C$_9$H$_{11}$IO$_3$ (#2)
functional: r2SCAN+rVV10
computed smallest valence-to-conduction band separation at the same k-point: 4.21 eV
computed band gap in the presence of spin-orbit coupling: 4.02 eV

half-Heusler niobium iron antimonide
functional: OFR2
rigidity modulus μ of the isotropic aggregate: 87.5 GPa
orientation-averaged Young's modulus: 226 GPa
aggregate Poisson's ratio: 0.292
c$_{11}$: 338 GPa
c$_{12}$: 102 GPa
c$_{13}$: 102 GPa

YCrTeO$_6$ (#163)
functional: GW (G0W0@r2SCAN)
computed smallest valence-to-conduction band separation at the same k-point: 4.29 eV
computed band gap in the presence of spin-orbit coupling: 4.19 eV
Z factor at the valence band edge: 0.73
QP weight at the CBM: 0.80

NiSi2 (Pnnm), on the lattice of PtSi2
functional: WC
DOS within ~0.2 eV of E$_F$: 0.415 states/eV per atom